Task: estimate the DFT-PBEsol result for monoclinic Lu1 Na2 Sc1 Te4 (space group P2/m) (remark: without LO-TO splitting).
Answer: highest Γ-point phonon frequency 221 cm^-1

Task: estimate the DFT-PBEsol result for WPd2Ag (space group P4/mmm) (+0.75% biaxial strain in the (001) plane) (remark: without LO-TO splitting).
Answer: highest Γ-point phonon frequency 213 cm^-1

Q: What does DFT-r2SCAN give for CaSn2Te3 (space group P-3m1) (remark: without LO-TO splitting)?
A: The highest Γ-point phonon frequency is 186 cm^-1.

Q: What does MACE-MPA-0 (machine-learned potential) give for tetragonal Au2 Cu2 Sb1 Sn1 (space group I4mm) (biaxially strained by +2% in the (001) plane, cell otherwise fixed) (remark: without LO-TO splitting)?
A: The highest Γ-point phonon frequency is 145 cm^-1.